| Compound | Space group | Functional | Result |
|---|---|---|---|
| Ni2S2Tl | I4/mmm, #139 | DFT-r2SCAN | √⟨u²⟩ per Cartesian component for Tl at 0 K 0.050 Å; √⟨u²⟩ per Cartesian component for Ni at 0 K 0.050 Å; √⟨u²⟩ per Cartesian component for S at 0 K 0.055 Å |
| paracostibite (CoSSb) | - | DFT-r2SCAN | √⟨u²⟩ per Cartesian component for Co at 0 K 0.037 Å; √⟨u²⟩ per Cartesian component for Sb at 0 K 0.032 Å; √⟨u²⟩ per Cartesian component for S at 0 K 0.044 Å |
| F3FeNa | Pnma, #62 | r2SCAN+U | √⟨u²⟩ per Cartesian component for Na at 0 K 0.070 Å; √⟨u²⟩ per Cartesian component for Fe at 0 K 0.043 Å; √⟨u²⟩ per Cartesian component for F at 0 K 0.069 Å |
| ordered Mg0.5Cd0.5Te | I-42d, #122 | r2SCAN+rVV10 | √⟨u²⟩ per Cartesian component for Mg at 0 K 0.064 Å; √⟨u²⟩ per Cartesian component for Cd at 0 K 0.049 Å; √⟨u²⟩ per Cartesian component for Te at 0 K 0.044 Å |
| Cl18K2MnNb6 | R-3, #148 | r2SCAN+U | √⟨u²⟩ per Cartesian component for K at 0 K 0.083 Å; √⟨u²⟩ per Cartesian component for Mn at 0 K 0.052 Å; √⟨u²⟩ per Cartesian component for Nb at 0 K 0.035 Å; √⟨u²⟩ per Cartesian component for Cl at 0 K 0.056 Å |
| Sr2SnO2Se2 | C2/m | DFT-r2SCAN | √⟨u²⟩ per Cartesian component for Sr at 0 K 0.042 Å; √⟨u²⟩ per Cartesian component for Sn at 0 K 0.037 Å; √⟨u²⟩ per Cartesian component for O at 0 K 0.058 Å; √⟨u²⟩ per Cartesian component for Se at 0 K 0.045 Å |
| selenate jarosite Fe3H6O14RbSe2 | - | r2SCAN+U | √⟨u²⟩ per Cartesian component for Rb at 0 K 0.046 Å; √⟨u²⟩ per Cartesian component for Fe at 0 K 0.042 Å; √⟨u²⟩ per Cartesian component for H at 0 K 0.137 Å; √⟨u²⟩ per Cartesian component for Se at 0 K 0.037 Å; √⟨u²⟩ per Cartesian component for O at 0 K 0.063 Å |
| Ba2CaAl2P4 | C2/m | r2SCAN+rVV10 | √⟨u²⟩ per Cartesian component for Ba at 0 K 0.041 Å; √⟨u²⟩ per Cartesian component for Ca at 0 K 0.051 Å; √⟨u²⟩ per Cartesian component for Al at 0 K 0.052 Å; √⟨u²⟩ per Cartesian component for P at 0 K 0.051 Å |
| GaMoO6Sn | P42nm, #102 | r2SCAN+U | √⟨u²⟩ per Cartesian component for Ga at 0 K 0.036 Å; √⟨u²⟩ per Cartesian component for Sn at 0 K 0.030 Å; √⟨u²⟩ per Cartesian component for Mo at 0 K 0.030 Å; √⟨u²⟩ per Cartesian component for O at 0 K 0.052 Å |
| CoK6Se4 | P63mc, #186 | r2SCAN+rVV10 | √⟨u²⟩ per Cartesian component for K at 0 K 0.066 Å; √⟨u²⟩ per Cartesian component for Co at 0 K 0.049 Å; √⟨u²⟩ per Cartesian component for Se at 0 K 0.050 Å |
| H5K3Mn | I4/mcm, #140 | DFT-r2SCAN | √⟨u²⟩ per Cartesian component for K at 0 K 0.069 Å; √⟨u²⟩ per Cartesian component for Mn at 0 K 0.058 Å; √⟨u²⟩ per Cartesian component for H at 0 K 0.187 Å |
| BeLi2O4Si | C2221, #20 | DFT-r2SCAN | √⟨u²⟩ per Cartesian component for Li at 0 K 0.081 Å; √⟨u²⟩ per Cartesian component for Be at 0 K 0.058 Å; √⟨u²⟩ per Cartesian component for Si at 0 K 0.040 Å; √⟨u²⟩ per Cartesian component for O at 0 K 0.053 Å |
| rock-salt MnO | - | r2SCAN+U | √⟨u²⟩ per Cartesian component for Mn at 0 K 0.043 Å; √⟨u²⟩ per Cartesian component for O at 0 K 0.058 Å |
| AgS3Ta | Cmcm, #63 | DFT-r2SCAN | √⟨u²⟩ per Cartesian component for Ag at 0 K 0.057 Å; √⟨u²⟩ per Cartesian component for Ta at 0 K 0.028 Å; √⟨u²⟩ per Cartesian component for S at 0 K 0.046 Å |
| Ag3CrF6 | R-3c | r2SCAN+U | √⟨u²⟩ per Cartesian component for Ag at 0 K 0.052 Å; √⟨u²⟩ per Cartesian component for Cr at 0 K 0.045 Å; √⟨u²⟩ per Cartesian component for F at 0 K 0.075 Å |
| AlBiCdTe | R3m, #160 | r2SCAN+rVV10 | √⟨u²⟩ per Cartesian component for Cd at 0 K 0.049 Å; √⟨u²⟩ per Cartesian component for Al at 0 K 0.056 Å; √⟨u²⟩ per Cartesian component for Bi at 0 K 0.038 Å; √⟨u²⟩ per Cartesian component for Te at 0 K 0.042 Å |